At the r2SCAN+U level, TlCeCu2F8 (I422) shows a magnetic polarization J of 0.064 T.
According to r²SCAN, IrEu₃O₇ (Cmcm) has a magnetic polarization J of 1.27 T and a P(EF) of 100 %.
At the r²SCAN level, VAg₂SrS₄ (I222) shows a magnetic polarization J of 0.069 T and a P(EF) of 89 %.
According to r²SCAN, Ga₂La₅Sb (I4/mcm) has a magnetic polarization J of 0.017 T and a P(EF) of 31 %.
According to r2SCAN+rVV10, U₃Fr₂Se₈ (C2/m) has a magnetic polarization J of 0.046 T.
At the r2SCAN+U+rVV10 level, NiCu₂K₃Br₉ (P3̄m1) shows a magnetic polarization J of 0.002 T and a P(EF) of 30 %.
According to r2SCAN+U, U₂Y₄O₁₁ (C2) has a magnetic polarization J of 0.10 T.
At the r²SCAN level, Ni₁₇Sc₂ (R3̄m) shows a magnetic polarization J of 0.46 T and a P(EF) of -70 %.